| compound | space group | system | method | remark | VBM depth below vacuum [eV] |
|---|---|---|---|---|---|
| triclinic C20H26O16Zn2 (1-10) | P-1 | outermost layer O (out of ZnC3HO2), subsurface H, C, O, ZnC3HO (out of ZnC3HO2) and CO, from the bulk band edges | r2SCAN+rVV10 | - | 6.1 |
| monoclinic Cu2CdGeTe2Se2 (11-1) | C2 | outermost layer CdTeSe, subsurface Ge, from the bulk band edges | HSE06 hybrid DFT | - | 5.6 |
| Zn2GeAs4 | Pnma | (101) surface, ending in Zn2As over As, from the bulk band edges | r2SCAN meta-GGA | - | 4.6 |
| monoclinic BaPd2S4 (201) | P2_1/m | - | r2SCAN meta-GGA | - | 4.7 |
| BaZn(BO3)F | P-6 | (0001) surface | r2SCAN meta-GGA | - | 4.6 |
| Mg2AsN3 | Cmc21 | (010) surface, ending in N over Mg2As, from the bulk band edges | r2SCAN meta-GGA | - | 5.3 |
| orthorhombic PmCu2BS4 (100) | Ama2 | - | r2SCAN meta-GGA | 4f levels left out | 5.4 |
| VIrGe | F-43m | (100) surface, ending in Ir over VGe, from the bulk band edges | r2SCAN meta-GGA | - | 5.0 |
| Ba(AsF6)2 | P1 | (001) surface, ending in F over F and F, from the bulk band edges | HSE06 hybrid DFT | - | 12.5 |
| triclinic C12H12Br3N2Sb (001) | P-1 | outermost layer Br, subsurface HBr, from the bulk band edges | r2SCAN+rVV10 | - | 5.8 |
| monoclinic Cu2CdSiSe2S2 (201) | C2 | outermost layer S, subsurface Si, from the bulk band edges | r2SCAN meta-GGA | - | 5.4 |
| monoclinic InAl2P3 (010) | Cc | - | r2SCAN meta-GGA | - | 5.8 |